{"formula": "Pd2Au3Bi4", "sg": "C2/m", "xc": "r²SCAN", "reflectivity at 450 nm [%]": 56, "reflectivity at 550 nm [%]": 59, "reflectivity at 633 nm [%]": 60, "reflectivity at 650 nm [%]": 60}